orthorhombic Ca$_{4}$AgGa$_{3}$ (No. 25)
functional: DFT (r2SCAN)
distance to the convex hull: 27 meV per atom
cohesive energy of the solid: 2.92 eV/atom
N(E$_{F}$): 0.61 per eV per atom
γ$_{band}$: 11.60 mJ/(mol K²)
mass density: 3.77 g/cm³

triclinic Ba$_{4}$Sr$_{4}$Cu$_{5}$Co$_{3}$O$_{24}$ (No. 1)
functional: r²SCAN+U
distance to the convex hull: 158 meV per atom
N(E$_{F}$): 0.46 per eV per atom
γ$_{band}$: 43.6 mJ/(mol K²)
mass density: 6.24 g/cm³

tetragonal V$_{2}$RuRh$_{9}$ (No. 123)
functional: DFT (r2SCAN)
distance to the convex hull: 39 meV per atom
cohesive energy of the solid: 5.63 eV/atom
N(E$_{F}$): 0.78 per eV per atom
γ$_{band}$: 22.2 mJ/(mol K²)
mass density: 11.54 g/cm³

orthorhombic Rh$_{2}$Pt$_{3}$Sn (No. 70)
functional: DFT (r2SCAN)
distance to the convex hull: 66 meV per atom
cohesive energy of the solid: 5.40 eV/atom
N(E$_{F}$): 0.91 per eV per atom
γ$_{band}$: 12.84 mJ/(mol K²)
mass density: 16.26 g/cm³
SOC-corrected formation energy: -0.192 eV/atom

Ni14IrGe (Amm2)
functional: DFT (r2SCAN)
distance to the convex hull: 46 meV per atom
cohesive energy of the solid: 4.78 eV/atom
N(E$_{F}$): 1.08 per eV per atom
γ$_{band}$: 40.6 mJ/(mol K²)
mass density: 10.24 g/cm³
SOC-corrected formation energy: -0.018 eV/atom

Y2Ta4Co3C3 (C2/c)
functional: DFT (r2SCAN)
distance to the convex hull: 57 meV per atom
cohesive energy of the solid: 6.85 eV/atom
N(E$_{F}$): 0.42 per eV per atom
γ$_{band}$: 11.8 mJ/(mol K²)
mass density: 10.63 g/cm³
SOC-corrected formation energy: -0.432 eV/atom

orthorhombic TiTaB (No. 63)
functional: DFT (r2SCAN)
distance to the convex hull: 73 meV per atom
cohesive energy of the solid: 6.82 eV/atom
N(E$_{F}$): 0.91 per eV per atom
γ$_{band}$: 6.42 mJ/(mol K²)
mass density: 10.11 g/cm³
SOC-corrected formation energy: -0.544 eV/atom

Sr6ZnGa2 (Immm)
functional: DFT (r2SCAN)
distance to the convex hull: 59 meV per atom
cohesive energy of the solid: 2.21 eV/atom
N(E$_{F}$): 0.71 per eV per atom
γ$_{band}$: 14.94 mJ/(mol K²)
mass density: 3.50 g/cm³

tetragonal ordered Zr$_{0.8}$Ti$_{0.2}$Fe (No. 123)
functional: DFT (r2SCAN)
distance to the convex hull: 121 meV per atom
cohesive energy of the solid: 5.12 eV/atom
N(E$_{F}$): 0.87 per eV per atom
γ$_{band}$: 4.10 mJ/(mol K²)
mass density: 7.13 g/cm³

Zr4AuGaC2 (P-6m2)
functional: DFT (r2SCAN)
distance to the convex hull: 59 meV per atom
cohesive energy of the solid: 6.32 eV/atom
N(E$_{F}$): 0.63 per eV per atom
γ$_{band}$: 11.92 mJ/(mol K²)
mass density: 8.01 g/cm³
SOC-corrected formation energy: -0.800 eV/atom

Fe2TaGa (Fm-3m)
functional: DFT (r2SCAN)
distance to the convex hull: 56 meV per atom
cohesive energy of the solid: 5.18 eV/atom
N(E$_{F}$): 0.40 per eV per atom
γ$_{band}$: 3.76 mJ/(mol K²)
mass density: 11.3 g/cm³
SOC-corrected formation energy: -0.152 eV/atom

Sr5Al5Bi (P-6m2)
functional: DFT (r2SCAN)
distance to the convex hull: 9 meV per atom
cohesive energy of the solid: 3.13 eV/atom
N(E$_{F}$): 0.09 per eV per atom
γ$_{band}$: 2.4 mJ/(mol K²)
mass density: 4.04 g/cm³
SOC-corrected formation energy: -0.470 eV/atom

Sr2Mn3Bi2O2 (I4/mmm)
functional: DFT (r2SCAN)
distance to the convex hull: 4 meV per atom
cohesive energy of the solid: 3.98 eV/atom
N(E$_{F}$): 0.18 per eV per atom
γ$_{band}$: 3.87 mJ/(mol K²)
mass density: 7.00 g/cm³
SOC-corrected formation energy: -1.351 eV/atom

monoclinic Li$_{5}$UO$_{6}$ (No. 12)
functional: DFT (r2SCAN)
distance to the convex hull: 70 meV per atom
cohesive energy of the solid: 4.98 eV/atom
N(E$_{F}$): 0.42 per eV per atom
γ$_{band}$: 11.8 mJ/(mol K²)
mass density: 5.33 g/cm³
SOC-corrected formation energy: -2.495 eV/atom

tetragonal LaRuIrGa$_{2}$ (No. 119)
functional: DFT (r2SCAN)
distance to the convex hull: 0.0 meV per atom
cohesive energy of the solid: 5.29 eV/atom
N(E$_{F}$): 0.32 per eV per atom
γ$_{band}$: 3.80 mJ/(mol K²)
mass density: 10.08 g/cm³
SOC-corrected formation energy: -0.672 eV/atom

monoclinic Sc$_{6}$SnP$_{2}$S$_{3}$ (No. 12)
functional: DFT (r2SCAN)
distance to the convex hull: 69 meV per atom
cohesive energy of the solid: 5.31 eV/atom
N(E$_{F}$): 0.34 per eV per atom
γ$_{band}$: 9.6 mJ/(mol K²)
mass density: 3.90 g/cm³
SOC-corrected formation energy: -1.720 eV/atom

tetragonal NbPd$_{2}$Al$_{3}$ (No. 123)
functional: DFT (r2SCAN)
distance to the convex hull: 62 meV per atom
cohesive energy of the solid: 4.96 eV/atom
N(E$_{F}$): 0.28 per eV per atom
γ$_{band}$: 4.02 mJ/(mol K²)
mass density: 7.13 g/cm³

orthorhombic Sr$_{3}$Au$_{3}$Sn$_{2}$ (No. 63)
functional: DFT (r2SCAN)
distance to the convex hull: 83 meV per atom
cohesive energy of the solid: 3.50 eV/atom
N(E$_{F}$): 0.54 per eV per atom
γ$_{band}$: 10.16 mJ/(mol K²)
mass density: 8.17 g/cm³
SOC-corrected formation energy: -0.743 eV/atom

tetragonal ordered Ta$_{0.5}$Nb$_{2.5}$Sn (No. 115)
functional: DFT (r2SCAN)
distance to the convex hull: 0.0 meV per atom
cohesive energy of the solid: 6.03 eV/atom
N(E$_{F}$): 1.18 per eV per atom
γ$_{band}$: 11.08 mJ/(mol K²)
mass density: 9.84 g/cm³
SOC-corrected formation energy: -0.206 eV/atom

rhombohedral Sc$_{4}$Ru$_{3}$Ga (No. 166)
functional: DFT (r2SCAN)
distance to the convex hull: 7 meV per atom
cohesive energy of the solid: 5.38 eV/atom
N(E$_{F}$): 0.49 per eV per atom
γ$_{band}$: 9.20 mJ/(mol K²)
mass density: 6.84 g/cm³

tetragonal TiRh$_{4}$Zn$_{3}$ (No. 123)
functional: DFT (r2SCAN)
distance to the convex hull: 0.0 meV per atom
cohesive energy of the solid: 4.54 eV/atom
N(E$_{F}$): 0.34 per eV per atom
γ$_{band}$: 6.40 mJ/(mol K²)
mass density: 10.06 g/cm³

LaSnBi2 (P4/mmm)
functional: r²SCAN+rVV10
distance to the convex hull: 59 meV per atom
cohesive energy of the solid: 3.80 eV/atom
N(E$_{F}$): 0.58 per eV per atom
γ$_{band}$: 5.52 mJ/(mol K²)
mass density: 9.44 g/cm³
SOC-corrected formation energy: -0.606 eV/atom

monoclinic BaYbAgS$_{3}$ (No. 12)
functional: DFT (r2SCAN)
distance to the convex hull: 0.0 meV per atom
cohesive energy of the solid: 4.38 eV/atom
N(E$_{F}$): 0.75 per eV per atom
γ$_{band}$: 10.62 mJ/(mol K²)
mass density: 5.85 g/cm³
SOC-corrected formation energy: -1.759 eV/atom

HoMn2 (Fd-3m)
functional: DFT (r2SCAN)
distance to the convex hull: 0.0 meV per atom
N(E$_{F}$): 0.65 per eV per atom
γ$_{band}$: 4.59 mJ/(mol K²)
mass density: 7.74 g/cm³
total magnetic moment μ$_{tot}$ excluding 4f electrons: 0.00 μB per formula unit